Calculated properties

SbBiSe3 [Pnma], random alloy / HSE06 hybrid DFT / calculated band-gap bowing 0.15 eV
RuRh5 [P4/mmm] / r2SCAN meta-GGA / ρ × λ (worst axis) 5.97 ×10⁻¹⁶ Ω m²
monoclinic CaNi₅Al₇ [C2], Ga atom occupying an Al lattice site (Ga_Al) (next to 6 Al and 4 Ni), 1 of 14 replaced / r²SCAN+rVV10 / DOS within ~0.4 eV of E_F 0.448 states/eV per atom
CaAl4S7 [Pmn21], La on Ca's site, in the growth that favours it most / r²SCAN with HSE06 band edges (remark: further charges may be stable) / formation energy with the Fermi level at midgap -0.23 eV
orthorhombic Zr₃Ni₄Si₄ [Immm] / r2SCAN meta-GGA / elastic modulus c44 114 GPa / elastic modulus c55 115 GPa / elastic modulus c66 138 GPa
triclinic B₅P₂AsBiSb [P1] / PET-OMat-S (machine-learned potential) / v_t (polycrystal) 4.248 km s⁻¹ / Debye temperature from elastic constants 564.8 K
Na3Sm2YS6 [C2/m] / r2SCAN meta-GGA (remark: 4f levels left out) / calculated energy gap 2.61 eV
rhombohedral Cu₂MgCr₄S₈ [R3̄m] / r2SCAN meta-GGA / K_0 97 GPa
monoclinic LiHo₃Ge₂O₈F₂ [C2/c], S atom occupying a F lattice site (S_F) / r²SCAN with HSE06 band edges (remark: further charges may be stable; 4f levels left out) / (+3/+1) thermodynamic transition level above the valence band edge 2.41 eV / (+3/+1) thermodynamic transition level below the conduction band edge 3.77 eV / (+1/0) thermodynamic transition level above the valence band edge 2.48 eV / (+1/0) thermodynamic transition level below the conduction band edge 3.70 eV / (0/-1) thermodynamic transition level above the valence band edge 2.65 eV / (0/-1) thermodynamic transition level below the conduction band edge 3.53 eV
tetragonal MgIr₂Ge₂ [P4/nmm] / r2SCAN meta-GGA / real relative permittivity (n² − k²) at 633 nm -2.8 / imaginary relative permittivity (2nk) at 633 nm 21
monoclinic BaBiCuSe₃ [P2₁/m] / r²SCAN+rVV10 / average on-site force constant of Ba 65 N/m / average on-site force constant of Bi 87 N/m / average on-site force constant of Cu 40 N/m / average on-site force constant of Se 80 N/m
La2HfSe5 [Pnma] / r2SCAN meta-GGA / strongest IR peak position 168 cm-1 / absolute infrared intensity of the most intense band 471 km/mol / summed IR intensity ΣI_IR 2443 km/mol / maximum polar-mode LO frequency ω_LO 222 cm-1